DFT results

Compound  Symmetry  Method  Remark  Result
NaCaZn2Ge2  P-3m1  r²SCAN  -  volume of the unit cell 122.6 Å³; number of formula units Z 1
ordered CsCl0.5Br0.5  P4/mmm, No. 123  r²SCAN  -  volume of the unit cell (4 atoms) 151.9 Å³; volume per atom 37.97 Å³
In5CP4  I4/m  r²SCAN  -  volume of the unit cell 388.0 Å³; number of atoms in the cell 20
cobalt iron fluoride Co3Fe2F15  P-1, No. 2  r2SCAN+U  -  volume of the unit cell 288.0 Å³; number of formula units Z 1
K  Fm-3m, No. 225  PBEsol  doubtful  volume of the unit cell (4 atoms) 284.1 Å³
NiAs-type CrSb  -  PBE  -  volume of the unit cell 82.34 Å³; number of atoms in the cell 4
Ga3In5Se6Te2  Cm, No. 8  PET-OMAD-S+D3(BJ) (machine-learned potential)  -  volume of the unit cell (32 atoms) 862.8 Å³
AgLiSb2F12  R-3m  PET-MAD-S 1.6 (machine-learned potential)  -  volume of the unit cell (hexagonal axes) 825.1 Å³; number of formula units Z 3; volume per atom 17.19 Å³
CmCH  C2/m, No. 12  r²SCAN  -  volume of the unit cell 166.3 Å³; number of atoms in the cell 12
intermetallic Hf2CoRh  P4/mmm, No. 123  r²SCAN  -  volume of the unit cell (Z = 1) 64.69 Å³
intermetallic Cu2Zn6Al  C2/m, No. 12  r²SCAN  -  volume of the unit cell 250.7 Å³; number of formula units Z 2; volume per atom 13.93 Å³
titanium silver boride TiAgB  Cmcm, No. 63  PET-OMAD-S (machine-learned potential)  -  volume of the unit cell 147.8 Å³; number of formula units Z 4
LaO2  I41/amd  PET-OMat-S (machine-learned potential)  -  volume of the unit cell (12 atoms) 256.4 Å³
CuAu-ordered Ga0.5Al0.5N  P-4m2, No. 115  r²SCAN  -  volume of the unit cell 43.60 Å³; number of atoms in the cell 4
Cd4S3Te  R3m, No. 160  r2SCAN+rVV10  -  volume of the unit cell (hexagonal axes) 653.0 Å³; number of formula units Z 3
C7Si  P-43m, No. 215  PBEsol  -  volume of the unit cell (8 atoms) 54.43 Å³